Calculated properties

* Z phase (TaCrN), (100) face, 7.5-Å-thick slab: PBEsol+DMFT γ 13.797 mJ/(mol K²)
* tetragonal Sr2PdAg3Ga4 [P-4m2]: r²SCAN convex hull distance ΔE_hull 64 meV/atom, atomization energy per atom 3.18 eV atom⁻¹, DOS at EF 0.50 per eV per atom, bare Sommerfeld coefficient 11.9 mJ/(mol K²), ρ 6.87 g cm⁻³
* orthorhombic Ce3NiSi3 [Imm2]: r²SCAN convex hull distance ΔE_hull 19 meV/atom, atomization energy per atom 5.12 eV atom⁻¹, DOS at EF 1.09 per eV per atom, bare Sommerfeld coefficient 17.99 mJ/(mol K²), ρ 6.06 g cm⁻³
* trigonal Fe7SnAl4 [P-3m1], same cell size and shape as Fe7GaAl4: PBEsol+DMFT γ 130.7 mJ/(mol K²)
* monoclinic Sr3Pb3Cu3O8Cl [Pm]: r2SCAN+U+rVV10 convex hull distance ΔE_hull 22 meV/atom, DOS at EF 0.06 per eV per atom, bare Sommerfeld coefficient 2.3 mJ/(mol K²), ρ 7.15 g cm⁻³, DFT+SOC formation energy -1.737 eV atom⁻¹
* orthorhombic KCaF3 [Pnma]: r²SCAN entropy of lattice vibrations at 50 K 15.5 J/(mol K), entropy of lattice vibrations at 100 K 49.0 J/(mol K), entropy of lattice vibrations at 200 K 108.5 J/(mol K), entropy of lattice vibrations at 298 K 151.5 J/(mol K), entropy of lattice vibrations at 600 K 233.5 J/(mol K), entropy of lattice vibrations at 1000 K 296.5 J/(mol K)
* sanguite (KCuCl3): r²SCAN isochoric molar heat capacity at 50 K 48.0 J/(mol K), isochoric molar heat capacity at 100 K 86.0 J/(mol K), isochoric molar heat capacity at 200 K 111.5 J/(mol K), isochoric molar heat capacity at 298 K 118.5 J/(mol K), isochoric molar heat capacity at 600 K 123.0 J/(mol K), isochoric molar heat capacity at 1000 K 124.0 J/(mol K)
* tetragonal V2CrNi [P42/mmc], double counting: fixed, bands: pbesol, kelvin: 600: PBEsol+DMFT at 600 K with a fixed double counting DMFT magnetic-ion character of the band-edge states (lesser of the two edge values, 0 if there is no gap or a broad band defines it) 0.00 %, electronic heat capacity coefficient by DMFT 32.8 mJ/(mol K²)